Simulation summary

1. monoclinic Ba3PtIn in C2/m, monoclinic: r2SCAN meta-GGA ρ × λ (worst axis) 58.2 ×10⁻¹⁶ Ω m²
2. Cu2MnCr3Se8 in R-3m: r2SCAN meta-GGA ρ × λ (worst axis) 41.9 ×10⁻¹⁶ Ω m², charge-current spin polarization P_j 52 %
3. orthorhombic Sc3Au11 in Immm, orthorhombic: r2SCAN meta-GGA ρ × λ (worst axis) 18.3 ×10⁻¹⁶ Ω m²
4. NiRhSn2 in Pnnm: r2SCAN meta-GGA ρ × λ (worst axis) 20.9 ×10⁻¹⁶ Ω m²